| crystal | space group | system | method | specific surface energy [J/m^2] |
|---|---|---|---|---|
| rhombohedral Li3Nb2N4 | R-3m | (0001) surface plane | DFT-r2SCAN | 0.32 |